First-principles data

compound  symmetry  method  remark  total magnetic moment [μB/formula unit]
Ca3Ru  R-3m  DFT-r2SCAN  the magnetic order is undecided  0.2
Mn9O8Cl2  C2/m  r²SCAN+U  -  5.00
Rh2SiSe5  Pbam  r²SCAN+rVV10  -  0.00
ZnGaPO  P21/c  r²SCAN+rVV10  -  0.00
Ag2ZnSiTeSe3  Cm  DFT-r2SCAN  -  0.00
Cu2RhCo4Ni  P4/mmm  DFT-r2SCAN  another spin order may be lower  9.42
ScFeCo2C  P4/mmm  DFT (LDA)  -  0.25
CoB3S3  Cmc21  DFT-PBEsol  -  0.00